Calculated properties

CdMgS2 (space group R3m), -0.5% uniaxial deformation along [0001] by G0W0+BSE => index of refraction at 589 nm (excitons included) 2.323